DFT results

Mg7Sb in Fm-3m was studied in r2SCAN, where its ⟨V_Bader⟩(Mg) equals 13.3 Å^3 and its ⟨V_Bader⟩(Sb) equals 50.8 Å^3. NiAs-type BaO in P6₃/mmc, no. 194 (at 12 GPa) was studied in r2SCAN (remark: doubtful: two programs disagree under PBEsol), where its hole effective mass mh* harmonically averaged over directions equals 1.044 mₑ. Tl₂UGeTe₄ in P2/m, no. 10 was studied in r2SCAN+rVV10, where its separation of the two highest valence bands in the VBM spin channel equals 0.11 eV. Within r2SCAN, Sc₆Rh₇Al₁₆ (1 0 0) in Fm3̄m, no. 225 (terminated by 4 Al, with Sc₄Rh₃ beneath) is found to have a WF of 4.12 eV. Within r2SCAN, TiCoRuSi in F-43m is found to have a net magnetic moment μ of 0.00 Bohr magnetons per atom. LaIr₂B₂ in Fddd, no. 70 was studied in r2SCAN, where its mass per unit volume equals 11.81 g/cc, its ΔE vs. competing phases equals -63 meV atom⁻¹, its cohesive energy equals 6.96 eV/atom and its N(EF) equals 0.40 per eV per atom. Within LDA, Tl₂SnHg₂Te₄ in C2/m, no. 12 is found to have a min. optical phonon freq. at Γ (imag. as negative) of 24.26 cm^-1. Within r2SCAN+rVV10, a hexagonal Sr (101̄1)/TaN (101̄0) [P6̄2m] stack is found to have a work of interfacial separation of 2.39 J/m², a smallest cross-interface atomic separation of 2.40 Å and a Φ(Sr) − Φ(TaN) of -1.23 eV.